Simulation summary

We ran GGA-PBEsol on TaFeCoSi (F-43m) and found that its Debye characteristic temperature from elastic data is 403.6 K.
When V2MnSn2Si4 (C2) is calculated with PET-OMat-S (machine-learned potential), the Debye characteristic temperature from elastic data is 430.6 K.
When NaGeP (P6_3mc) is calculated with GGA-PBEsol, the Debye characteristic temperature from elastic data is 347.2 K.
When MgLa3Ce3Sn (P-4m2) is calculated with PET-OMat-S (machine-learned potential), the Debye characteristic temperature from elastic data is 177.8 K.
We ran GGA-PBEsol on PtIn5 (P21/m) and found that its Debye characteristic temperature from elastic data is 158.8 K.
When ScPt2Pb (Cmcm) is calculated with GGA-PBEsol, the Debye characteristic temperature from elastic data is 199.6 K.